Simulation summary

Within PBEsol, NiCN2 [P63/mmc] is found to have a unit cell volume (Z = 2) of 71.99 Å³.
CsSrH2F [P4/mmm] was studied in PBEsol, where its unit cell volume (Z = 1) equals 108.9 Å³.
Within r2SCAN, Pa3Rh3Sb4 [R3m] is found to have a unit cell volume (hexagonal axes) of 804.6 Å³ and a number of atoms in the cell of 30.
Pb2HfSnO6 [P4/mmm] was studied in PBEsol, where its unit cell volume (Z = 1) equals 137.4 Å³.
Within PET-OMat-S (machine-learned potential), NiRu [R-3m] is found to have a unit cell volume (hexagonal axes) of 74.77 Å³, a number of formula units Z of 3 and a volume per atom of 12.46 Å³.
Within LDA, CaOsO3 [I4/mcm] is found to have a unit cell volume (Z = 4) of 224.8 Å³.
vanadium nitride [P6_3/mmc] was studied in MS2, where its unit cell volume (4 atoms) equals 34.33 Å³ and its volume per atom equals 8.583 Å³.
Hf2ZrNbO8 [Amm2] was studied in PBEsol, where its unit cell volume (Z = 2) equals 258.1 Å³ and its volume per atom equals 10.76 Å³.
Within MACE-MPA-0 (machine-learned potential), LuTl3 [Pm-3m] is found to have a unit cell volume of 105.7 Å³ and a number of atoms in the cell of 4.
face-centered cubic titanium was studied in EAM (force field), where its unit cell volume equals 71.73 Å³, its number of atoms in the cell equals 4 and its volume per atom equals 17.93 Å³.
AgAuTe4 [P2/c] was studied in HSEsol, where its unit cell volume (Z = 2) equals 333.6 Å³.
Within r2SCAN, SrTe3O8 [P42/m] is found to have a unit cell volume of 319.9 Å³ and a number of atoms in the cell of 24.